At the PBEsol level, Ti2N2O (space group Cmc21, No. 36) shows a unit cell volume of 324.7 Å³, a number of atoms in the cell of 20 and a volume per atom of 16.24 Å³.
At the r2SCAN+rVV10 level, C2H12B10 (space group C2/m, No. 12) shows a unit cell volume of 437.8 Å³ and a number of formula units Z of 2.
According to r2SCAN+U+rVV10, Ag6MnCl12 (space group R-3, No. 148) has a unit cell volume (hexagonal axes) of 1289 Å³ and a number of formula units Z of 3.
At the rev-vdW-DF2 level, In5GaN6 (space group P31m) shows a unit cell volume of 180.5 Å³, a number of atoms in the cell of 12 and a volume per atom of 15.04 Å³.
At the r2SCAN+U level, Dy2CuB8O16 (space group P21/c, No. 14) shows a unit cell volume of 528.7 Å³, a number of atoms in the cell of 54 and a volume per atom of 9.790 Å³.
At the r2SCAN0 level, PbBrF (space group P4/nmm, No. 129) shows a unit cell volume (Z = 2) of 134.0 Å³.
According to r²SCAN, Zr5SnSb3 (space group P63/mcm, No. 193) has a unit cell volume of 398.2 Å³, a number of atoms in the cell of 18 and a volume per atom of 22.12 Å³.
According to r²SCAN, Lu2CoRu3 (space group R-3m, No. 166) has a unit cell volume (hexagonal axes) of 296.1 Å³ and a number of formula units Z of 3.